Calculated properties

PbSbO<sub>2</sub>Cl in I4mm, no. 107
functional: ensemble Monte Carlo (on r2SCAN's valleys corrected by HSE06)
electron velocity roll-off from the peak field E<sub>p</sub> to 2E_p: 27 %
electron peak velocity v<sub>peak</sub>: 1.23 10⁷ cm/s
field required for 90% of maximum electron velocity: 400 kV/cm
electron drift mobility in the field direction from Monte Carlo simulation: 49 cm² V⁻¹ s⁻¹
threshold field E<sub>th</sub> for peak electron velocity: 530 kV/cm
average electron energy at 100 kV/cm: 0.044 eV

AgCd<sub>2</sub>GaS<sub>4</sub> in I-42m, no. 121
functional: ensemble Monte Carlo (on r2SCAN's valleys corrected by HSE06)
electron velocity roll-off from the peak field E<sub>p</sub> to 2E_p: 32 %
electron peak velocity v<sub>peak</sub>: 1.91 10⁷ cm/s
average electron velocity over the first 50 nm at 100 kV/cm: 2.46 10⁷ cm/s
electron drift velocity at 100 kV/cm: 1.46 10⁷ cm/s